Computed values

With HSE, we obtain for RbGaSb2 in No. 11 a calculated band gap of 0.5 eV.
Experimentally, unstrained CdSnAs2 (chalcopyrite, I-42d) has a band gap of 0.26 eV. With GGA-PBEsol, we obtain for cadmium tin arsenide in No. 122 (at the lattice parameters of CdGeAs2) a calculated band gap of 0.0 eV.
With r²SCAN, we obtain for TaZn3 in No. 221 a calculated band gap of 0.0 eV.
Calculations on alpha-magnesium hydride in No. 136 (+2.25% shear deformation between [001] and [100]) with HSE06@PBE yield a calculated band gap of 4.8 eV.
With G0W0 with spin-orbit coupling, we obtain for Ca4I3Cl5 in R3 a calculated band gap of 6.6 eV.
Calculations on RbTlS in P3m1 with HSE yield a calculated band gap of 2.2 eV.
Experimentally, unstrained CsAuBr3 (distorted perovskite, I4/mmm) has an optical gap of 1.6 eV (optical reflectivity). Calculations on CsAuBr3 in No. 139 (at the lattice parameters of CsAuI3) with HSE06@PBE yield a calculated band gap of 1.8 eV.
Calculations on Cd3I4Cl2 in Pmmn with HSE yield a calculated band gap of 3.2 eV.
With r²SCAN, we obtain for NbNi6Sb in No. 187 a calculated band gap of 0.0 eV.
Calculations on BiSbO3 in No. 14 with GGA-PBEsol yield a calculated band gap of 2.2 eV.
With GGA-PBE, we obtain for Sn2Sb4Te2Se3 in No. 166 a calculated band gap of 0.0 eV.
With HSE06@PBE, we obtain for antifluorite lithium sulphide in No. 225 a calculated band gap of 4.3 eV.